HSE06 predicts that GeIn4S4 [Pa-3] has a highest Γ-point phonon frequency without LO–TO splitting (HSE06) of 330 cm-1, a HSE06-calculated scattering efficiency S of the strongest Raman band in the 150–450 cm⁻¹ region of 730.8 10⁻⁹ per cm and steradian, a total Raman scattering efficiency in the 150–450 cm⁻¹ range (HSE06, LO modes excluded) of 2859.3 10⁻⁹ per cm and steradian, a HSE06 peak area of the strongest Raman mode in the 150–450 cm⁻¹ region, normalized to the area of the entire spectrum of 9 % and a HSE06 phonon frequency ω of the strongest Raman-active mode with 150 < ω < 450 cm⁻¹ of 199 cm-1.
r2SCAN+rVV10 gives C12H11N5O [P21] a number of electrons in occupied 2p states per C atom of 2.6, a C 2p-band center vs. VBM (occupied states) of -5.39 eV, a number of electrons in occupied 1s states per H atom of 0.6, a H 1s-band center vs. VBM (occupied states) of -6.45 eV, a number of electrons in occupied 2p states per O atom of 4.0 and an O 2p-band center vs. VBM (occupied states) of -5.09 eV.
HSE06 with spin–orbit coupling predicts that the Al0.875In0.125As/Al0.0625In0.9375As interface on a (001) InP substrate has a band offset CBM(In0.9375Al0.0625As) − CBM(In0.125Al0.875As) of -0.798 eV, a band offset VBM(In0.125Al0.875As) − VBM(In0.9375Al0.0625As) of -0.416 eV, a calculated bandgap of Al0.875In0.125As of 1.679 eV and a calculated bandgap of Al0.0625In0.9375As of 0.465 eV.
r²SCAN gives CuNi6Rh [Fmmm] a bulk resistivity times mean free path along the axis where the product is largest of 9.34 ×10⁻¹⁶ Ω m² and a spin polarization P of the electric current of 50 %.
r²SCAN predicts that GdFe2Si2 [I4/mmm] has a shear modulus μ of 75 GPa and an elastic modulus (E) of 187 GPa.
r2SCAN+rVV10 predicts that BaHI (001) [P4/nmm]/Ge (111) [Fd-3m] has a work of separation of 0.476 J/m^2, a shortest film–substrate distance of 2.84 Å and an interface dipole of -0.596 eV.
r²SCAN predicts that AuNPtSr2 [P4/mmm] has a N(E_F) with SOC of 0.38 per eV per atom.
r²SCAN gives Be3Cu4Sc2 [Fmmm] a principal component of the electric field gradient at the scandium site of 0.77 ×10²¹ V/m², an asymmetry parameter η of the Sc EFG tensor of 0.90, a magnitude of the Sc quadrupole coupling constant of 4.09 MHz, a position of the highest-frequency peak in the scandium NQR spectrum of 0.801 MHz, a principal component of the electric field gradient at the copper site of -1.56 ×10²¹ V/m² and an asymmetry parameter η of the Cu EFG tensor of 0.77.
r²SCAN predicts that N6V2Y3 [I4/mmm] has a distance between the nearest vanadium and nitrogen atoms of 1.78 Å and a distance between the nearest yttrium and nitrogen atoms of 2.33 Å.
r2SCAN+rVV10 predicts that BeC8Mg3 [Immm] has an average distance between Be and its 2 nearest neighbours of 1.967 Å.
r²SCAN gives BaHg6K [P-6m2] a calculated band gap of 0.0 eV.
r²SCAN gives CrNa3Rh2Se6 [C2/m] an E(VB) − E(VB−1) in the spin channel of the valence-band maximum of 0.00 eV.
r2SCAN+rVV10 shifted to the HSE06 gap gives LiPbGdSe3 [C2/m] a refractive index n for 589 nm light polarised at 5° to the c axis of 3.08, a refractive index at 589 nm for light polarized along b of 3.37 and a RI at 589 nm (almost normal to the bc plane) of 3.51.
r²SCAN predicts that Mn_i diffusion in zinc blende AsB [F-43m] (+1 charge state, unpaired electrons: 4) has a three-dimensional migration energy of 1.56 eV.
a fit to the RPA's screening (on r2SCAN's bands) predicts that ZrCuSiAs-type AsLaOZn [P4/nmm] has an inverse range of the dielectric screening of 1.30 Å⁻¹.
r2SCAN+rVV10 gives Br6Na2Ru [R-3] an enthalpy of formation of -1.2 eV/atom.
PBEsol predicts that Co2KSe2 [I4/mmm] has a shear modulus μ of 29 GPa and an elastic modulus (E) of 72 GPa.
HSE06 predicts that BGa4P5 [R3m] (at 3 GPa) has a calculated smallest valence-to-conduction band gap at the same k-point of 1.479 eV and a harmonic average of the effective mass of holes over crystal directions of 0.242 mₑ.
r²SCAN predicts that the (010) surface plane of Mn5Si16V3 [Fmmm] has an E_surf of 1.7 J/m^2.
optB86b-vdW predicts that ErO4V [I41/amd] has an enthalpy of formation of -3.2 eV/atom.
HSE06 with spin–orbit coupling predicts that CB electrons in Br6CdK4 [R-3c] has a thermopower at 900 K for a doping level of 1e+18 cm⁻³ of -527 μV K⁻¹, a thermopower at 900 K for a doping level of 1e+19 cm⁻³ of -330 μV K⁻¹ and a thermopower at 900 K for a doping level of 1e+20 cm⁻³ of -149 μV K⁻¹.
r²SCAN gives InPtZr [P-62c] a mean imaginary part of the interband dielectric function from 800 to 2500 nm of 26.
r2SCAN shifted to the HSE06 gap predicts that Ba4HfO12Ru3 [R-3m] has a calculated onset energy in excess of the band gap E_g of 0.07 eV, an absorption threshold for vertical transitions at α = 10 μm⁻¹ of 1.48 eV, an optical absorption coefficient for vertical transitions at a wavelength of 589 nm of 6.6 per μm and an ideal solar cell efficiency for a 0.5 μm thick absorber with direct absorption only of 31.0 %.
r²SCAN predicts that YScSn [I4/mmm] has a mean atomic volume of 27 Å^3/atom.
r²SCAN predicts that Ce2N6PmSm3 [C2/m] has a bulk resistivity times mean free path along the axis where the product is largest of 44.3 ×10⁻¹⁶ Ω m².
r2SCAN+rVV10 predicts that Bi3In2La [Cmmm] has a free-carrier plasma energy without interband screening of 3.32 eV, a minimum unscreened plasma energy over polarizations of 2.75 eV, an energy of the lowest plasmon mode of 11.61 eV, a localised surface plasmon Q factor (−ε_1/ε_2) for 633 nm light of 0.53, a fraction of incident sunlight absorbed by an opaque specimen of 30 % and a light transmittance τ_v of a 10 nm layer of 18 %.
HSE06 predicts that O6PbRuSc2 [R3] (+1% isotropic strain within the (0001) plane) has a mean atomic volume of 13 Å^3/atom.
r²SCAN gives O12Si3Ta2Tl2 [P213] a shear modulus μ of 63 GPa and an elastic modulus (E) of 159 GPa.
r²SCAN gives AlIr5Ti4 [P4/mmm] a number of electrons in occupied 3d states per Ti atom of 2.8, a Ti 3d-band center vs. E_F (occupied states) of -3.33 eV, a number of electrons in occupied 5d states per Ir atom of 8.0, an Ir 5d-band center vs. E_F (occupied states) of -3.90 eV, a number of electrons in occupied 3p states per Al atom of 2.3 and an Al 3p-band center vs. E_F (occupied states) of -5.07 eV.
r²SCAN predicts that Na3ThF7 [Cm] has a principal component of the electric field gradient at the thorium site of 23.1 ×10²¹ V/m², an asymmetry parameter η of the Th EFG tensor of 0.02, a magnitude of the Th quadrupole coupling constant of 1738 MHz and a position of the highest-frequency peak in the thorium NQR spectrum of 521 MHz.
r2SCAN+rVV10 gives Hg3Te4Zn [I-42m] a mean atomic volume of 33 Å^3/atom.
r²SCAN gives Al2AuLa2 [C2/m] a calculated band gap of 0.0 eV.